DFT results

[DFT (r2SCAN)] distrontium cerate(001) surface [Pbca, orthorhombic]: surface energy = 0.8 J/m²
[DFT (LDA)] strontium iridium copper silicide Sr₂Ir₂CuSi₃ [Amm2, orthorhombic], (010) surface plane, thickness t = 6.3 Å (remark: doubtful: it includes the strain energy of another functional's geometry): surface energy = 1.7 J/m²